Computed values

formula; space group; method; mean electron effective mass [m_e]
Li4RuSiO6; C2; r2SCAN; 5.60